Computed values

Q: What does vdW-DF-C09 give for ruthenium triiodide (RuI3) (P63/mcm, #193)?
A: The cell volume (Z = 2) is 246.5 Å³ and the volume per atom is 30.81 Å³.

Task: estimate the r²SCAN result for Ca3Pd2Pt (Cmmm).
Answer: unit cell volume (Z = 4) 510.0 Å³

Task: estimate the RPBE result for wurtzite beryllium telluride.
Answer: conventional cell volume 93.44 Å³ and number of atoms in the cell 4

Q: What does r2SCAN+U give for Nb1 O32 Sr16 V7 (P4/mmm, #123)?
A: The volume of the conventional unit cell is 756.0 Å³ and the number of atoms in the cell is 56.

Q: What does PBEsol give for Cl2 Cs1 Hg1 N1 O3 (P63/mmc, #194)?
A: The cell volume (Z = 2) is 347.1 Å³.

Task: estimate the LDA result for Al1 As2 In2 Sb1 (P3m1, #156).
Answer: cell volume V 166.8 Å³, number of formula units Z 1 and volume per atom 27.80 Å³

Task: estimate the PBE result for Au1 Cu2 In3 (P-3m1, #164).
Answer: volume of the unit cell 251.6 Å³, number of formula units Z 2 and volume per atom 20.97 Å³

Q: What does LDA give for zincblende indium mononitride?
A: The cell volume V is 121.0 Å³ and the number of atoms in the cell is 8.

Task: estimate the HISS result for Si1 Zn2 (Fm-3m, #225).
Answer: unit cell volume (Z = 4) 202.7 Å³ and volume per atom 16.89 Å³

Task: estimate the r²SCAN result for H6 La1 Ni2 Rh3 (P3m1, #156).
Answer: conventional cell volume 113.5 Å³, number of formula units Z 1 and volume per atom 9.460 Å³

Q: What does r2SCAN+U give for Cs2MnVF6 (Fm-3m)?
A: The unit cell volume is 638.0 Å³ and the number of atoms in the cell is 40.

Task: estimate the r²SCAN result for GaAlNSb (P3m1).
Answer: unit cell volume (Z = 2) 144.7 Å³